DFT results

trigonal Ba$_{3}$PaTi$_{2}$O$_{9}$ in No. 164 / hybrid DFT (HSE06) / maximum magnitude of the atomic-sphere moment μ(Ti): 0.52 μB
hexagonal Mo$_{4}$SnGeC$_{2}$ in No. 187 / DFT (r2SCAN) / reflectance (λ = 450 nm): 47 % / reflectance (λ = 550 nm): 54 % / reflectance (λ = 633 nm): 62 % / reflectance (λ = 650 nm): 62 %
tetragonal Ca$_{3}$W$_{2}$N$_{6}$ in No. 139 / DFT (r2SCAN) (remark: metallic, and in good metals electrons carry most of the heat) / ratio of bulk to shear moduli (K/G): 2.37 / longitudinal sound velocity v$_{L}$: 6.10 km/s / transverse speed of sound: 3.17 km/s / Debye-averaged speed of sound: 3.55 km/s / T$_{Debye}$: 444 K / κ$_{L}$,min: 1.2 W m-1 K-1
cubic CrGa$_{4}$ in No. 229, (211) surface, CrGa$_{2}$-terminated, with 2 Ga beneath / DFT (r2SCAN) / WF: 4.19 eV
tetragonal SrScPt in No. 129, (001) surface / DFT (r2SCAN) / WF: 2.26 eV
Pb(OH)Cl in Pnma, (101) surface, ending in Cl over H, from the bulk band edges / DFT (r2SCAN) / surface electron affinity (EA): 2.44 eV
Mg3Ag4Ga2 in C2/m / DFT (r2SCAN) / width of the hyperbolic region: 0.00 eV / ⟨ε$_{2}$^inter⟩ (800–2500 nm): 45
rhombohedral indium monosulfide in No. 166 / hybrid DFT (HSE06) / optical dielectric constant: 5.95 / refr. index: 2.44 / birefringence: 0.138 / electronic zero-frequency reflectivity R(0): 0.175 / electronic polarisability: 7.86 Å³ per formula unit
F-43m AlAs(110)/I-42d CuGaSe$_{2}$(110) / r²SCAN+rVV10 with dielectric-dependent hybrid r²SCAN band edges (remark: this method missed its lab check) / E$_{c}$(film) - E$_{c}$(substrate): 0.61 eV
monoclinic Ba$_{3}$Pt$_{2}$Zn$_{4}$ in No. 12 / DFT (r2SCAN) / lightness in the CIE L*a*b* color space: 77 / CIE 1976 a* coordinate: 3 / CIELAB b* (+ yellow, − blue): 8 / chroma (C*$_{ab}$): 9
monoclinic barium trimolybdate in No. 14, Ta on the Mo site (Ta$_{Mo}$), crystallographic site 4e, x/a = 0.33, y/b = 0.65, z/c = 0.63 / hybrid DFT (HSE06) / transition level ε(+1/+2) measured from the VBM: 1.14 eV / transition level ε(+1/+2) measured down from the CBM: 2.62 eV / transition level ε(−1/+1) measured from the VBM: 1.53 eV / transition level ε(−1/+1) measured down from the CBM: 2.23 eV
trigonal Cs$_{2}$AgRuCl$_{6}$ in No. 164 / r²SCAN+rVV10 / spontaneous magnetization: 0.043 T
Y2RuZn16 in R3m / DFT (r2SCAN) (remark: metallic, and in good metals electrons carry most of the heat) / ratio of bulk to shear moduli (K/G): 1.92 / longitudinal sound velocity v$_{L}$: 4.72 km/s / transverse speed of sound: 2.62 km/s / Debye-averaged speed of sound: 2.91 km/s / T$_{Debye}$: 348 K / κ$_{L}$,min: 0.89 W m-1 K-1
tetragonal BaNiC in No. 95 / DFT (r2SCAN) (remark: the magnetic order is undecided) / largest atomic magnetic moment: 0.03 μB / spontaneous magnetization: 0.03 T / abs((N_↑ − N_↓)/(N_↑ + N_↓)) at E$_{F}$: 0.00 %
Co8Au in I4/mmm / DFT (r2SCAN) / average volume per atom: 11.6 Å^3/atom
cubic carbon diselenide in No. 205 / HSE06+BSE / E$_{b}$^exc of the direct-exciton ground state: 1.753 eV
FeNb4S8 in P63/mmc / DFT (r2SCAN) / NN Fe–S separation: 2.45 Å / NN Nb–S separation: 2.45 Å
Rb2Te3 in Pnma, interstitial H, in the growth that favours it most / r²SCAN+rVV10 with HSE06 band edges / defect formation energy of the +1 charge state for E$_{F}$ at the valence band edge: 1.04 eV / defect formation energy of the 0 charge state for E$_{F}$ at the valence band edge: 1.60 eV / defect formation energy of the -1 charge state for E$_{F}$ at the valence band edge: 2.17 eV
monoclinic CsK$_{3}$Zn$_{2}$Sn$_{2}$ in No. 6 / DFT (r2SCAN) / ⟨q$_{Bader}$⟩(Cs): 0.64 e / ⟨q$_{Bader}$⟩(K): 0.74 e / ⟨q$_{Bader}$⟩(Zn): -0.26 e / ⟨q$_{Bader}$⟩(Sn): -1.17 e
trigonal KPbVCl$_{6}$ in No. 149 / r²SCAN+U+rVV10 / ⟨q$_{Bader}$⟩(K): 0.87 e / ⟨q$_{Bader}$⟩(Pb): 1.35 e / ⟨q$_{Bader}$⟩(V): 1.80 e / ⟨q$_{Bader}$⟩(Cl): -0.67 e
C2/m Nb$_{2}$Se(001)/R-3m BaSiF$_{6}$(10-10) interface / r²SCAN+rVV10 / smallest cross-interface atomic separation: 2.33 Å / interface dipole: 0.468 eV
AgIn2Au in I4mm / DFT-PBEsol / lowest Γ-point phonon frequency excluding acoustic modes (imaginary reported as negative): 47.41 cm^-1
orthorhombic silver gallium telluride in No. 46 / PET-OMAD-S (machine-learned potential) / E − E(P-4m2 ordering): 31.76 meV per atom
monoclinic PdVSe$_{4}$ in No. 12 / r²SCAN+rVV10 / n(Pd 4d) per atom summed over filled states: 8.7 / band center ε_4d − E$_{F}$ of occupied Pd states: -3.99 eV / n(V 3d) per atom summed over filled states: 3.7 / band center ε_3d − E$_{F}$ of occupied V states: -2.05 eV / n(Se 4p) per atom summed over filled states: 4.4 / band center ε_4p − E$_{F}$ of occupied Se states: -3.11 eV